DFT results

- rhombohedral ScTiP₂ [R-3m], 15 GPa: DFT-r2SCAN lowest optical phonon at the zone centre (negative if imaginary) 242.6 cm⁻¹
- NaSrVF6 [P312], neutral F vacancy, 27-atom cell: DFT-r2SCAN largest shift of a host atom 0.394 Å
- tetragonal Mg₂CdZnO₄ [I-42m], vacant oxygen site, at the chemical potential limit most favorable to the defect: r²SCAN with HSE06 band edges (remark: further charges may be stable) formation energy with Fermi level in mid gap 1.54 eV
- monoclinic CsCu₂VTe₄ [C2], temperature: 600, bands: hse06, carriers: holes, doping: 19: r²SCAN's bands fitted to HSE06's (with spin-orbit coupling) band gap of the bands used, in HSE06 with spin-orbit coupling 1.17 eV
- monoclinic ordered AgBr₁.₅Cl₀.₅ [Pm]: r²SCAN+rVV10 mean Bader charge (Ag) 0.68 e, mean Bader charge (Br) -0.30 e, mean Bader charge (Cl) -0.46 e
- rhombohedral PuHCl [R-3m]: r²SCAN+rVV10 mean electron mass 13.00 m_e
- triclinic Cs₂Li₂GeO₄ [P-1], (101) surface plane, top layer Li, then 2 Cs: DFT-r2SCAN tensile surface stress averaged over directions 0.5 N/m
- TlEuMo2O8 [Pbcn]: DFT-r2SCAN elastic constant (C44) 12.1 GPa, elastic constant (C55) 28.7 GPa, elastic constant (C66) 6.2 GPa
- orthorhombic HgSnSe [Cmcm]: r²SCAN+rVV10 sunlight absorbed by an opaque piece 51 %, daylight through a 10 nm film 19 %, width of hyperbolic range 0.00 eV, mean interband ε2 from 800 to 2500 nm 9.3
- FeNi7 [P-6m2]: MACE-MPA-0 (machine-learned potential) (remark: without LO-TO splitting) top optical phonon 282 cm-1
- UTiF6 [Immm]: r²SCAN+U electron mass (along a) 2.4 m_e, electron mass (along b) 2.5 m_e, electron mass (along c) 12 m_e
- kesterite Cu₂ZnSnS₄, tin on the zinc site: r²SCAN with HSE06 band edges (remark: further charges may be stable) zero phonon line (electron capture at charge +2) 0.68 eV, relaxation energy (electron capture at charge +2) 0.42 eV, mean phonon energy (electron capture at charge +2) 28 meV, lower bound on the Huang Rhys factor (electron capture at charge +2) 15.2, classical barrier to nonradiative capture (electron capture at charge +2) 0.04 eV
- tetragonal NbMoSn₄ [I4/mcm]: DFT-r2SCAN largest spin moment within a sphere 0.69 μB, best other order less best altermagnet -36 meV per magnetic atom
- tetragonal Ir₂NbAl [P4/mmm]: DFT-r2SCAN bulk modulus 266 GPa
- rhombohedral Y₆SeO₁₂ [R-3], hole-type charge carriers: r²SCAN + SOC Seebeck coefficient at 600 K (doping 1e+18 per cm³) 825 μV/K, Seebeck coefficient at 600 K (doping 1e+19 per cm³) 627 μV/K, Seebeck coefficient at 600 K (doping 1e+20 per cm³) 429 μV/K, Seebeck coefficient at 600 K (doping 1e+21 per cm³) 231 μV/K
- tetragonal Ba₁₁In₆O₃ [I4/mcm]: DFT-r2SCAN energy of formation -1.2 eV/atom